Calculated properties

## trigonal Al₂BP₃ (space group P3m1, #156)
AM05 results
unit-cell volume (Z = 1): 105.7 Å³

## orthorhombic TbRuCu (space group Imma, #74)
r²SCAN+rVV10 results
volume of the unit cell (12 atoms): 200.3 Å³
volume per atom: 16.69 Å³

## shandite-type Ni₃In₂Se₂
r²SCAN+rVV10 results
cell volume V (hexagonal axes): 353.6 Å³
number of formula units Z: 3

## Rb2NaAgTiTe4 (space group C222)
DFT (r2SCAN) results
conventional cell volume (Z = 2): 681.7 Å³
volume per atom: 37.87 Å³

## infinite-layer LaNiO₂
r²SCAN+U, at 300 K with vibrations results
unit cell volume (Z = 1): 53.80 Å³
volume per atom: 13.45 Å³

## orthorhombic K₂ZrTeSe₂ (space group Cmcm, #63)
r²SCAN+rVV10 results
conventional cell volume: 796.6 Å³
number of atoms in the cell: 24
volume per atom: 33.19 Å³

## tetragonal Ca₂TiO₄ (space group I4/mmm, #139)
hybrid DFT (HSE06) results
unit cell volume (Z = 2): 173.2 Å³

## trigonal CrTeBr (space group P3m1, #156)
r²SCAN+rVV10 results
volume of the unit cell: 79.77 Å³
number of atoms in the cell: 3

## GaAlO3 (space group R3m)
MACE-MPA-0 (machine-learned potential) results
cell volume V (hexagonal axes): 147.2 Å³
number of formula units Z: 3

## tetragonal In₂Ni (space group I4/mcm, #140)
MACE-MPA-0 (machine-learned potential) results
volume of the conventional unit cell (12 atoms): 226.7 Å³

## Mg3In (space group P63/mmc)
DFT (PBEsol) results
unit-cell volume: 176.3 Å³
number of formula units Z: 2
volume per atom: 22.04 Å³

## In5Sb3Se3 (space group Pmm2)
DFT (LDA) results
volume of the conventional unit cell (Z = 1): 355.9 Å³
volume per atom: 32.35 Å³

## orthorhombic RuPt (space group Pmn2₁, #31)
DFT (PBEsol) results
volume of the unit cell (Z = 4): 113.6 Å³

## monoclinic PdNi₄ (space group C2/m, #12)
DFT (r2SCAN) results
unit cell volume: 115.5 Å³
number of formula units Z: 2

## monoclinic Sr₂ZnCd₃Ge₂Si₂ (space group C2, #5)
r²SCAN+SOC results
unit-cell volume (20 atoms): 445.6 Å³
volume per atom: 22.28 Å³

## orthorhombic Fe₂CoNiB₂ (space group Fmm2, #42)
DFT (PBE) results
conventional cell volume (Z = 4): 214.6 Å³
volume per atom: 8.944 Å³

## rhombohedral BiGaN₂ (space group R3̄m, #166)
DFT (PBEsol) results
volume of the conventional unit cell (hexagonal axes): 154.9 Å³
number of formula units Z: 3
volume per atom: 12.90 Å³

## monoclinic U₃Ni₂P₂ (space group C2/m, #12)
DFT (r2SCAN) results
unit cell volume: 288.1 Å³
number of atoms in the cell: 14

## orthorhombic CuBiSCl₂ (space group Cmcm, #63)
DFT (PBE) results
unit cell volume (20 atoms): 451.4 Å³

## monoclinic La₈PtSn₂ (space group C2/m, #12)
DFT (r2SCAN) results
cell volume (Z = 2): 720.3 Å³

## triclinic Zr₃O₅(TeO₃) (space group P1̄, #2)
DFT (r2SCAN) results
unit cell volume (24 atoms): 295.7 Å³

## rhombohedral Ti₃Mo₂N₅ (space group R3̄m, #166)
DFT (r2SCAN) results
volume of the conventional unit cell (hexagonal axes, Z = 3): 290.4 Å³

## cubic Sc₄Pt₄Sb₃Te (space group P4̄3m, #215)
DFT (r2SCAN) results
unit cell volume: 259.7 Å³
number of atoms in the cell: 12

## tetragonal MnCu₃Zn₄ (space group P4/mmm, #123)
DFT (PBEsol) results
volume of the conventional unit cell: 99.43 Å³
number of formula units Z: 1